{"formula": "Zn-Ga-Al compound Zn5GaAl2", "sg": "#71", "xc": "DFT-r2SCAN", "unscreened plasma frequency [eV]": 9.18, "root mean square (RMS) electron velocity on the Fermi surface [×10⁵ m/s]": 12.7, "interconnect figure of merit ρλ [×10⁻¹⁶ Ω m²]": 7.78, "lowest Drude plasma frequency [eV]": 8.11, "largest principal plasma frequency [eV]": 10.09, "best-axis ρλ [×10⁻¹⁶ Ω m²]": 6.64}
{"formula": "Mg-Au-In compound Mg5Au2In2", "sg": "#64", "xc": "DFT-r2SCAN", "unscreened plasma frequency [eV]": 5.40, "root mean square (RMS) electron velocity on the Fermi surface [×10⁵ m/s]": 8.12, "interconnect figure of merit ρλ [×10⁻¹⁶ Ω m²]": 14.9, "lowest Drude plasma frequency [eV]": 5.06, "largest principal plasma frequency [eV]": 5.74, "best-axis ρλ [×10⁻¹⁶ Ω m²]": 13.0}